DFT results

| Formula | Symmetry | Case | Functional | Calculated band gap [eV] |
|---|---|---|---|---|
| Cd2Pb4SeTe5 | C2/m | biaxial ε∥ = -3%, (001) plane | vdW-DF-cx | 0.0 |
| CoCrO4 | Pnma | - | HSE06 hybrid DFT | 2.4 |